DFT results

r2SCAN meta-GGA run on Nb₅Si₃ [#69], Y(Nb) defect (site 3 of 3), substituted fraction x = 1/20 finished: lattice parameter a = 9.366 Å, lattice parameter b = 9.355 Å, unit-cell parameter c = 11.98 Å, ⟨d⟩ from the doped site to its 11 NNs = 2.967 Å, atomic volume change ΔΩ/Ω_0 = 1.909 %
r2SCAN+rVV10 with HSE06 band edges run on W(110)–Y₂SiO₅(001) (X2 oxyorthosilicate type) interface finished: Schottky barrier Φ_n = 2.98 eV